DFT results

| Compound | Space group | Theory | Result |
|---|---|---|---|
| Cd2SnS4 | I-4 | r2SCAN + spin-orbit coupling | ΔSO 0.058 eV; magnitude of the valence-band spin splitting 0.00 meV; conduction-band spin splitting 0.00 meV |
| CsLiHgTe2 | I-4m2 | r2SCAN + spin-orbit coupling | ΔSO 0.77 eV; magnitude of the valence-band spin splitting 0.00 meV; conduction-band spin splitting 0.00 meV; linear spin-splitting coefficient of the conduction band 0.24 eV Å |
| discandium trisulfide | Pnma | r2SCAN + spin-orbit coupling | ΔSO 0.083 eV; magnitude of the valence-band spin splitting 0.00 meV; VB spin-splitting coefficient α 0.00 eV Å; conduction-band spin splitting 0.00 meV; linear spin-splitting coefficient of the conduction band 0.00 eV Å |
| CdInPSe | R3m | r2SCAN + spin-orbit coupling | ΔSO 0.19 eV; magnitude of the valence-band spin splitting 1 meV; conduction-band spin splitting 0.00 meV |
| As1 Hg1 P1 Sr2 | Cmc21 | r2SCAN + spin-orbit coupling | ΔSO 0.15 eV; magnitude of the valence-band spin splitting 2 meV; VB spin-splitting coefficient α 0.23 eV Å; conduction-band spin splitting 3 meV; linear spin-splitting coefficient of the conduction band 0.30 eV Å |
| K2 Na1 Sb1 Se4 | I-42m | r2SCAN + spin-orbit coupling | ΔSO 0.20 eV; magnitude of the valence-band spin splitting 0.00 meV; VB spin-splitting coefficient α 0.09 eV Å; conduction-band spin splitting 0.00 meV |
| F6 Fr3 Rh1 | Fm-3m | r2SCAN + spin-orbit coupling | ΔSO 0.24 eV; magnitude of the valence-band spin splitting 0.00 meV; VB spin-splitting coefficient α 0.00 eV Å; conduction-band spin splitting 0.00 meV; linear spin-splitting coefficient of the conduction band 0.00 eV Å |
| Ca1 Cu1 La1 Se3 | Cmcm | r2SCAN + spin-orbit coupling | ΔSO 0.15 eV; magnitude of the valence-band spin splitting 0.00 meV; VB spin-splitting coefficient α 0.00 eV Å; conduction-band spin splitting 0.00 meV; linear spin-splitting coefficient of the conduction band 0.00 eV Å |
| Br3 Cu1 I1 In1 | P1 | r2SCAN + spin-orbit coupling | ΔSO 0.10 eV; magnitude of the valence-band spin splitting 5 meV; VB spin-splitting coefficient α 0.10 eV Å; conduction-band spin splitting 6 meV; linear spin-splitting coefficient of the conduction band 0.25 eV Å |
| AgCuZnSiTe4 | I-4 | r2SCAN + spin-orbit coupling | ΔSO 0.57 eV; magnitude of the valence-band spin splitting 1 meV; VB spin-splitting coefficient α 0.24 eV Å; conduction-band spin splitting 0.00 meV; linear spin-splitting coefficient of the conduction band 0.12 eV Å |